Simulation summary

Crystal & Space group & Functional & Remark & Spin polarisation of a current along its best direction [%] & Largest altermagnetic splitting [eV] & Mean altermagnetic splitting [eV] \\
\hline
VAl2F9 & P-3m1, No. 164 & r2SCAN+U & not an altermagnet & 0.00 & 0.00 & 0.000 \\
CsMo2Br7 & I41/amd & r2SCAN+U+rVV10 & not an altermagnet & 0.00 & 0.00 & 0.000 \\